Simulation summary

LiVI3 (R3c) was studied in r2SCAN meta-GGA, where its unit cell volume (hexagonal axes) equals 903.9 Å³ and its number of formula units Z equals 6.
the iron nickel silicide FeNiSi$_{4}$ (R$\bar{3}$m) was studied in DFT-LDA, where its unit cell volume (hexagonal axes) equals 223.4 Å³, its number of formula units Z equals 3 and its volume per atom equals 12.41 Å³.
Nb$_{3}$MoRu$_{2}$ intermetallic (P4/mmm) was studied in TM, where its unit cell volume equals 95.93 Å³ and its number of atoms in the cell equals 6.
Ti$_{3}$CAs (Cmcm) was studied in r2SCAN meta-GGA, where its unit cell volume (Z = 4) equals 274.6 Å³.
Within DFT (PBEsol), the tin titanium carbide SnTiC$_{2}$ (R$\bar{3}$m) is found to have a unit cell volume (hexagonal axes) of 138.8 Å³ and a number of formula units Z of 3.
Ge$_{4}$CSi$_{3}$ (P3m1) was studied in DFT (PBE), where its unit cell volume equals 155.2 Å³ and its number of formula units Z equals 1.
Sm$_{5}$Ga$_{3}$ intermetallic (P4/ncc) was studied in r2SCAN meta-GGA, where its unit cell volume equals 868.8 Å³, its number of formula units Z equals 4 and its volume per atom equals 27.15 Å³.
the silver magnesium indium sulfide AgMg$_{2}$InS$_{4}$ (Cm) was studied in HSE06 hybrid DFT, where its unit cell volume equals 379.2 Å³ and its number of formula units Z equals 2.